In5P3S3 (Pmm2, #25), temp. 300 K by r2SCAN+rVV10 -> median speed (heat carriers along the best direction) 1.5 km/s, median lifetime (heat carriers along the best direction) 27 ps
Ag2F5 (P-1), at 300 K by r²SCAN -> median speed (heat carriers along the worst direction) 0.90 km/s, median lifetime (heat carriers along the worst direction) 2.6 ps
CsAlSiO4 (Pna21), at 300 K by r²SCAN -> median speed (heat carriers) 2.7 km/s
barium platinate (BaPtO3) (P6_3mc, #186), temp. 600 K by r²SCAN -> median speed (heat carriers along the worst direction) 1.5 km/s, median lifetime (heat carriers along the worst direction) 4.2 ps
SrVO3 (strontium vanadium oxide) (P2_1/m, #11), temp. 300 K by r2SCAN+U -> median speed (heat carriers along the best direction) 2.7 km/s, median lifetime (heat carriers along the best direction) 6.0 ps
CsYHgSe3 (Cmcm), at 300 K by r2SCAN+rVV10 -> median speed (heat carriers along the worst direction) 1.0 km/s, median lifetime (heat carriers along the worst direction) 16 ps
As2CuO2Y2Zn (P-4m2, #115), temp. 600 K by r²SCAN -> median speed (heat carriers along the worst direction) 1.7 km/s, median lifetime (heat carriers along the worst direction) 14 ps
CrLaOS2 (Pnma, #62), temp. 600 K by r²SCAN -> median speed (heat carriers along the worst direction) 2.3 km/s, median lifetime (heat carriers along the worst direction) 11 ps